Simulation summary

When CuGd2CsS4 [Cmcm, #63] is calculated with r2SCAN+rVV10, the mean spins with what they induce (Gd) is 7 μB.
We ran r2SCAN with HSE06 band edges on the TiC/4H-SiC (0001) interface (remark: this method failed its lab check) and found that its electron barrier is 1.18 eV and its hole barrier is 1.95 eV.
When the Zn (0001)/1L α-In2Se3 (octahedral In down) contact is calculated with r2SCAN+rVV10, the unrelaxed work of separation is 0.550 J/m², the spacing is 2.932 Å, the work function of the contact is 4.375 eV and the change of vacuum level on adding the sheet is -0.571 eV.
We ran r2SCAN on Sc3PtCu2 [P-3m1] and found that its resistivity times mean free path along worst axis is 12.9 ×10⁻¹⁶ Ω m².
We ran r2SCAN with HSE06 band edges on Mg_Al in beta-Al2Ca3N4 (at the allowed chemical potentials that minimize its formation energy) (remark: further charges may be stable) and found that its formation energy with Fermi level at valence band top (charge 0) is 1.48 eV and its formation energy with Fermi level at valence band top (charge -1) is 2.23 eV.
When Pd3CaBa2O6 [Fmmm, #69] is calculated with r2SCAN + spin-orbit coupling, the undoped Seebeck coefficient with scattering by density of states (900 K) is 64 μV/K.
When KSb2Se4 [P-1, #2] is calculated with r2SCAN's bands fitted to HSE06's (with spin-orbit coupling), the band gap of the bands used, in HSE06 with spin-orbit coupling is 1.59 eV.
We ran r2SCAN+D3(BJ)-ATM on KIrS2 [R3m] and found that its mean electronic relative permittivity is 7.729 and its long-wavelength refractive index (mean over directions) is 2.780.
When PrTmS3 [P21/m] is calculated with r2SCAN (remark: 4f levels left out), the calculated least direct gap is 0.95 eV.
When conduction-band electrons in AlZnON [Pmc2_1, #26] is calculated with r2SCAN + spin-orbit coupling, the Seebeck coefficient at 600 K (doping 1e+18 per cm³) is -420 μV/K, the Seebeck coefficient at 600 K (doping 1e+19 per cm³) is -228 μV/K and the Seebeck coefficient at 600 K (doping 1e+20 per cm³) is -79 μV/K.
We ran PBEsol on a thin film exposing the (110) face of MoWNb2 (around 9 angstroms thick, outermost molybdenum swapped out for tantalum) and found that its calculated band gap is 0.0 eV.
We ran r2SCAN on Mn3BaO6 [C2/m, #12] and found that its density is 5.76 g/cm³, its energy above competing phases is 49 meV/atom, its cohesive energy is 5.18 eV/atom and its states at Fermi level is 0.15 per eV per atom.
We ran r2SCAN on cristobalite-like GeSe2 [I-42d, #122] and found that its mean electronic permittivity is 6.90, its mean static permittivity is 9.8, its mean polar phonon is 22 meV and its mean phonon is 20 meV.
We ran r2SCAN on BaGeB2S6 [P1, #1] (remark: signs depend on the cell's orientation) and found that its piezoelectric strain coefficient (d21) is -0.7 pC/N, its piezoelectric strain coefficient (d22) is 1.8 pC/N, its piezoelectric strain coefficient (d23) is 0.5 pC/N, its piezoelectric strain coefficient (d24) is -9.6 pC/N, its piezoelectric strain coefficient (d25) is -0.2 pC/N and its piezoelectric strain coefficient (d26) is 20.2 pC/N.
We ran r2SCAN on NiMgCa6 [R-3m, #166] and found that its electrons per atom (filled shells, Ni 3d) is 9.3 and its band centre from the Fermi level (filled shells, Ni 3d) is -1.93 eV.
We ran r2SCAN + spin-orbit coupling on AuCoS2 [R-3m, #166] (remark: The undoped crystal's own electrons and holes change the coefficient by 10 μV/K or more up to 10¹⁹ per cm³ at 600 K and up to 10²⁰ at 900 K, and the second set's often at heavier doping and lower temperature too. Those values, of which some even have their sign reversed, hang on the gap, and on giving electrons and holes the same relaxation time. r2SCAN usually makes a gap too narrow. HSE06 gives these bands a gap of 1.19 eV) and found that its undoped Seebeck coefficient with scattering by density of states (300 K) is 158 μV/K, its undoped Seebeck coefficient with scattering by density of states (600 K) is -1 μV/K and its undoped Seebeck coefficient with scattering by density of states (900 K) is -30 μV/K.